Calculated properties

r²SCAN gives intermetallic Y$_2$Cu$_5$Zn$_5$ (space group #47) a states at the Fermi level per eV per atom of its element (Y 4d) of 1.24, a states at the Fermi level per eV per atom of its element (Cu 3d) of 0.11 and a states at the Fermi level per eV per atom of its element (Zn 3d) of 0.013. r²SCAN gives intermetallic Au$_4$InGa$_2$ (space group #166) an absorption of a small sphere in water (400 to 700 nm) of 11 μm²/μm³ and an absorption of a small sphere in water (700 to 1350 nm) of 1.9 μm²/μm³.